With rVV10, we obtain for a neutral Mo vacancy (next to 6 Se) in TaMo3Se7Te (Cm) (24-atom cell) (remark: doubtful: it relaxed to a cell whose proportions differ from the given one's by over 8%) an average DOS within approximately ±0.4 eV of the Fermi level of 0.362 states/eV per atom.
Calculations on La2YMg2 (Cmmm, orthorhombic) with r²SCAN yield an EFG tensor eigenvalue Vzz for Mg of 0.22 ×10²¹ V/m², a Mg-site field-gradient asymmetry parameter of 0.12, a Mg quadrupolar coupling magnitude of 1.06 MHz and a highest Mg NQR frequency of 0.317 MHz.
Calculations on Li2RhGa (F-43m, cubic) (+2.4% biaxial strain in (001), no Poisson relaxation) with DFT-LDA yield an average DOS within approximately ±0.2 eV of the Fermi level of 0.346 states/eV per atom and a Fermi velocity averaged over the Fermi surface of 7.392 10⁵ m/s.
Calculations on MgSb2Se4 (Cmc21, orthorhombic) with HSE yield a calculated VBM–CBM gap of 1.64 eV.
Calculations on La2Pd6As3 (P-62m, hexagonal) with r²SCAN yield a ⟨V_Bader⟩(La) of 21.0 Å³, a ⟨V_Bader⟩(Pd) of 19.0 Å³ and a ⟨V_Bader⟩(As) of 18.8 Å³.
Calculations on Ca3Hf2Ge2Mo3O20 (C2/c, monoclinic) with HSE yield a net spin moment of 0.00 μB per atom.
With r²SCAN, we obtain for SrPd2Sn2 (P21/m, monoclinic) a nearest-neighbour bond length d(Pd–Sn) of 2.66 Å and a nearest-neighbour bond length d(Sr–Pd) of 3.37 Å.
Calculations on Cr3Mo3Si2 (R-3, rhombohedral) (+2% [1-100] uniaxial strain) with optPBE-vdW yield an average DOS within approximately ±0.4 eV of the Fermi level of 0.645 states/eV per atom.
Calculations on UAs (P63/mmc, hexagonal) (initial structure: NiAs type) with GGA-PBEsol yield a net spin moment of 1.26 μB per atom.
With r²SCAN, we obtain for MnAl5 (Pmma, orthorhombic) a N_3d(EF) of Mn in states/(eV·Mn atom) of 0.72 and a N_3p(EF) of Al in states/(eV·Al atom) of 0.19.
With HSE, we obtain for Zn3MoN4 (Pmn21, orthorhombic) a calculated min. direct gap of 3.55 eV.
With r²SCAN, we obtain for La2Ir3AuGe4 (P-4m2, tetragonal) a Fermi-level DOS including spin-orbit effects of 0.51 per eV per atom.
With r²SCAN, we obtain for KSbO3 (R-3) (at 300 K) a median MFP of heat-carrying phonons of 37 nm, a median group speed of heat-conducting phonon modes of 3.1 km s⁻¹ and a median phonon lifetime (heat-carrying modes) of 12 ps.
With HSE, we obtain for P migration by the interstitial mechanism in GaSb (F-43m) (zinc-blende, charge +1) a migration energy (Em) for three-dimensional transport of 0.71 eV.
With HSE06 with spin–orbit coupling, we obtain for Ca3Ge2P4 (P21/c, monoclinic) an intrinsic conductivity normalised by the relaxation time τ at 900 K of 0.0015 ×10¹⁸ per Ω m s.
With r²SCAN+rVV10, we obtain for TlBSe4 (C2/c) an energy above the convex hull of 18 meV/atom, an atomization energy per atom of 3.47 eV per atom, a ρ_calc of 5.63 g/cc and a formation energy with SOC of -0.205 eV per atom.